First-principles data

At the DFT (r2SCAN) level, La<sub>4</sub>Pt<sub>4</sub>Sb<sub>3</sub>As (space group Imm2) shows a mean interatomic distance between antimony and its 3 nearest neighbouring atoms of 2.645 Å.